Crystal	Symmetry	Case	Theory	Mean in-plane tensile surface stress [N/m]
(1 0 1)-oriented tetragonal MnCu3S4 surface	I-42m	top layer a half layer of Cu, then S, Cu, S and Mn	DFT-r2SCAN	0.0
(0 0 1)-oriented monoclinic Pd4Fe3 surface	C2/m	top layer Pd, then Pd and Fe	DFT-r2SCAN	1.5
(1 0 1)-oriented orthorhombic WTa surface	Imma	top layer W, then Ta	DFT-r2SCAN	3.8
(10-11)-oriented trigonal Pt7Ni2 surface	P-31m	top layer NiPt2, then 3 Pt	DFT-r2SCAN	2.1